Calculated properties

Formula	Symmetry	lab value	Functional	Remark	Result
C11H12ClN3O	P-1	-	r2SCAN+rVV10	-	computed lowest direct bandgap 2.62 eV
HgBeTe2	Cm	-	GW (G₀W₀@r2SCAN)	-	computed lowest direct bandgap 1.72 eV; VBM quasiparticle weight Z 0.78; spectral weight of the quasiparticle peak at the CBM 0.79; computed band gap in the presence of spin-orbit coupling 1.53 eV; computed minimum direct band gap with spin-orbit coupling 1.53 eV
double perovskite Sr2MgTeO6	I4/m	-	hybrid DFT (HSE06)	-	computed lowest direct bandgap 4.58 eV
K2LiAsO4	C2/m	-	hybrid DFT (HSE06)	-	computed lowest direct bandgap 5.93 eV; computed band gap in the presence of spin-orbit coupling 5.93 eV
aluminum nitride	-	band gap = 6.0 eV (hexagonal)	hybrid DFT (HSE06)	-	computed lowest direct bandgap 5.60 eV
AcNpTiO6	P312	-	r2SCAN+U	-	computed lowest direct bandgap 1.56 eV; computed band gap in the presence of spin-orbit coupling 1.09 eV
Ba2Cu2ThTe5	C2/m	-	r2SCAN+rVV10	-	computed lowest direct bandgap 0.59 eV; computed band gap in the presence of spin-orbit coupling 0.27 eV
ThVO4Br	C2/m	-	hybrid DFT (HSE06)	-	computed lowest direct bandgap 3.01 eV; computed band gap in the presence of spin-orbit coupling 2.84 eV; computed minimum direct band gap with spin-orbit coupling 2.98 eV
lead bromide iodide	P3m1	-	hybrid DFT (HSE06)	-	computed lowest direct bandgap 3.17 eV; computed band gap in the presence of spin-orbit coupling 2.39 eV; computed minimum direct band gap with spin-orbit coupling 2.39 eV
BiMg2O2(PO4)	Pnma	-	hybrid DFT (HSE06)	-	computed lowest direct bandgap 5.08 eV; computed band gap in the presence of spin-orbit coupling 4.64 eV; computed minimum direct band gap with spin-orbit coupling 4.64 eV
PbCl2-type thorium dioxide	-	ThO2 (Fm-3m): band gap = 5.5 eV (approximate), band gap = 5.75 eV	hybrid DFT (HSE06)	-	computed lowest direct bandgap 5.04 eV; computed band gap in the presence of spin-orbit coupling 4.98 eV; computed minimum direct band gap with spin-orbit coupling 4.98 eV
yttrium calcium oxyborate	Cm	-	hybrid DFT (HSE06)	-	computed lowest direct bandgap 6.25 eV; computed band gap in the presence of spin-orbit coupling 6.25 eV
ErS2	P21/c	-	hybrid DFT (HSE06)	4f levels left out	computed lowest direct bandgap 2.02 eV
AgBi3O4Cl2	Amm2	-	DFT (r2SCAN)	-	computed lowest direct bandgap 2.17 eV; computed band gap in the presence of spin-orbit coupling 1.85 eV
LiBi(BO3)2	R-3	-	hybrid DFT (HSE06)	-	computed lowest direct bandgap 3.52 eV; computed band gap in the presence of spin-orbit coupling 3.22 eV; computed minimum direct band gap with spin-orbit coupling 3.55 eV
V2OF5	P1	-	hybrid DFT (HSE06)	-	computed lowest direct bandgap 2.89 eV
Sr2(O2)Br3	C2/m	-	hybrid DFT (HSE06)	-	computed lowest direct bandgap 3.37 eV
KNa2AcBr6	R3	-	hybrid DFT (HSE06)	-	computed lowest direct bandgap 5.71 eV; computed band gap in the presence of spin-orbit coupling 5.54 eV; computed minimum direct band gap with spin-orbit coupling 5.54 eV
CsAsPo2	R-3m	-	hybrid DFT (HSE06)	-	computed lowest direct bandgap 0.62 eV; computed band gap in the presence of spin-orbit coupling 0.00 eV
TlLuTe2	R-3m	-	r2SCAN+rVV10	-	computed lowest direct bandgap 1.78 eV; computed band gap in the presence of spin-orbit coupling 0.59 eV
KCu2InF8	I422	-	r2SCAN+U	-	computed lowest direct bandgap 3.69 eV
C8H16Br2CuN8O2	P21/c	-	hybrid DFT (HSE06)	-	computed lowest direct bandgap 3.16 eV
MgBe2Te2Se	P3m1	-	hybrid DFT (HSE06)	-	computed lowest direct bandgap 2.79 eV; computed band gap in the presence of spin-orbit coupling 2.45 eV
CoGeS	P21	-	hybrid DFT (HSE06)	-	computed lowest direct bandgap 1.01 eV; computed band gap in the presence of spin-orbit coupling 0.94 eV
CaHgAl2Br8	R-3	-	r2SCAN+rVV10	-	computed lowest direct bandgap 3.38 eV; computed band gap in the presence of spin-orbit coupling 3.39 eV
MnCmGeO5	P-1	-	hybrid DFT (HSE06)	-	computed lowest direct bandgap 3.04 eV; computed band gap in the presence of spin-orbit coupling 2.83 eV
ordered Rb0.75Na0.25Pb	Cmcm	-	hybrid DFT (HSE06)	-	computed lowest direct bandgap 0.78 eV; computed band gap in the presence of spin-orbit coupling 0.58 eV; computed minimum direct band gap with spin-orbit coupling 0.76 eV
antifluorite rubidium oxide	-	-	B3LYP	-	computed lowest direct bandgap 3.42 eV
NaBiTc2O6	Pmn21	-	hybrid DFT (HSE06)	-	computed lowest direct bandgap 2.58 eV
CaNiPt3O8	R-3m	-	hybrid DFT (HSE06)	-	computed lowest direct bandgap 3.64 eV; computed band gap in the presence of spin-orbit coupling 3.65 eV
NASICON-type silver titanium phosphate	-	-	DFT (r2SCAN)	-	computed lowest direct bandgap 2.36 eV
RbSnF3	Pmmn	-	hybrid DFT (HSE06)	-	computed lowest direct bandgap 4.72 eV; computed band gap in the presence of spin-orbit coupling 4.53 eV; computed minimum direct band gap with spin-orbit coupling 4.71 eV